Simulation summary

Within DFT-PBE, KMgH3 [Pm-3m] is found to have a bulk modulus of 35 GPa.